KCr2O4 [Pmmn] by r²SCAN+rVV10 -> unit-cell volume (28 atoms) 364.8 Å³, volume per atom 13.03 Å³